First-principles data

[DFT (r2SCAN)] IrCu2 (No. 164): mean atomic volume = 12.7 Å³/atom
[hybrid DFT (HSE06)] Zn2TeO5 (No. 15): computed minimum vertical gap between the valence and conduction bands = 3.27 eV, computed band gap in the presence of spin-orbit coupling = 3.11 eV, computed minimum direct band gap with spin-orbit coupling = 3.27 eV
[r2SCAN with HSE06 band edges] KCuZrSe3 (No. 63) (remark: only lower bounds): p-type doping limit above the VBM = -0.62 eV, n-type pinning energy below the conduction band minimum = -0.07 eV
[r2SCAN+rVV10 shifted to the HSE06 gap] Ba2Ca2As2O (No. 139): ordinary-ray index of refraction at a wavelength of 589 nm = 2.94, refractive index nc at 589 nm = 2.93
[hybrid DFT (HSE06)] CaMgPH (R-3m), +2% biaxial strain in the (0001) plane: computed direct gap Eg,dir = 3.137 eV, mh* (harmonic average over directions) = 0.433 m_0, strain energy Es = 5.682 meV atom⁻¹, direction-averaged in-plane stress σip (positive for tension) = 2.478 GPa
[r2SCAN+rVV10 shifted to the HSE06 gap] Rb3Pm2AcTe6 (No. 12): refractive index at 589 nm normal to the ab plane = 2.53, refractive index nb at 589 nm = 2.78, refractive index for 589 nm light polarised parallel to the a-axis = 2.78
[SOGGA11] ordered Mo0.5W1.5S3 (No. 6): density of electronic states g(E) within roughly 0.4 eV on either side of the Fermi level = 0.357 states/eV per atom, energy of mixing ΔE_mix (reference states: Mo2S3 and W2S3, both in space group P21/m) = -8.541 meV atom⁻¹
[DFT (r2SCAN)] LuCuSn (No. 186): wavenumber of the lowest-lying optical phonon at the Brillouin zone centre (negative if imaginary) = 90.11 1/cm